Nb2TaC3 in #164 by r2SCAN -> unit cell volume (Z = 1) 67.23 Å³
ordered HfS1.75Te0.25 in #6 by rVV10 -> conventional cell volume 288.3 Å³, number of atoms in the cell 12
TlNaBr2F2 in #166 by r2SCAN -> unit-cell volume (hexagonal axes) 375.5 Å³, number of formula units Z 3
Mo2WTaN4 in #25 by r2SCAN -> cell volume (8 atoms) 82.69 Å³
CaSiPAs in I212121 by PBEsol -> cell volume 355.5 Å³, number of formula units Z 4, volume per atom 22.22 Å³
cubic Ca3NAs by MACE-MPA-0 (machine-learned potential) -> unit cell volume (Z = 1) 108.2 Å³
ordered Sn0.125Ge0.75Si0.125 in #6 by GFN1-xTB (tight binding) -> unit cell volume (8 atoms) 198.9 Å³
WZ InP by SevenNet-0+D3(BJ) (machine-learned potential) -> volume of the unit cell 101.8 Å³, number of formula units Z 2
ZnNi2Zr3 in #123 by r2SCAN -> unit cell volume 102.0 Å³, number of atoms in the cell 6, volume per atom 17.00 Å³
Th3P4-type La3S4 by PBE0 -> volume of the unit cell (Z = 4) 662.2 Å³
Al3P2As in #8 by PBEsol -> volume of the unit cell 509.2 Å³, number of formula units Z 4
ScInO3 in C2/m by CHGNet 0.3.0+D3(BJ) (machine-learned potential) -> unit-cell volume 255.3 Å³, number of atoms in the cell 20, volume per atom 12.77 Å³
Co2BaO4 in #11 by HSE06 -> unit-cell volume 170.7 Å³, number of formula units Z 2
Ag2Y in #139 by PET-OMATPES (a learned potential that was trained on r²SCAN), at its own relaxed structure and not DFT's -> volume of the conventional unit cell 127.5 Å³, number of formula units Z 2
SiB2O5 in #19 by r2SCAN -> volume of the unit cell (32 atoms) 310.1 Å³
Zr6NbSc in #187 by PBEsol -> unit cell volume (Z = 1) 174.6 Å³
InCu2Y2 in #127 by r2SCAN -> unit cell volume 210.8 Å³, number of formula units Z 2
Ag2VO6P in #12 by HSE06 -> unit cell volume (40 atoms) 506.0 Å³, volume per atom 12.65 Å³
coesite-type BeF2 by HSE06 -> unit cell volume 499.7 Å³, number of atoms in the cell 48, volume per atom 10.41 Å³
YKO2 in #194 by PBEsol -> cell volume V (Z = 2) 125.7 Å³
CsCl-type GaRu by LDA -> conventional cell volume 26.10 Å³, number of atoms in the cell 2
TaY2C2 in #15 by r2SCAN -> unit-cell volume 346.4 Å³, number of atoms in the cell 20, volume per atom 17.32 Å³
cubic FeBaO3 by HSE06 -> unit cell volume (5 atoms) 61.19 Å³
B3AlN2As2 in P3m1 by PET-OMAD-S (machine-learned potential) -> unit cell volume 88.61 Å³, number of atoms in the cell 8
HfAg2O3 in #161 by r2SCAN -> volume of the conventional unit cell (hexagonal axes) 1079 Å³, number of atoms in the cell 72
AlGa4N2Sb3 in #160 by HSE06 -> conventional cell volume (hexagonal axes) 639.7 Å³, number of formula units Z 3
MnTa3N4 in Cmcm by r²SCAN+rVV10 -> unit cell volume (32 atoms) 335.4 Å³
Cr2EuB6 in #71 by r2SCAN -> volume of the unit cell 167.4 Å³, number of atoms in the cell 18
C10H12BrNO2 in #4 by r²SCAN+rVV10 -> unit cell volume (52 atoms) 497.6 Å³
LuOSe in C2/m by r2SCAN -> unit cell volume (Z = 4) 213.6 Å³, volume per atom 17.80 Å³
OsRuZr2 in #225 by r2SCAN -> volume of the conventional unit cell 278.9 Å³, number of atoms in the cell 16
Al2Au6Ag in #12 by r2SCAN -> unit cell volume (18 atoms) 340.4 Å³, volume per atom 18.91 Å³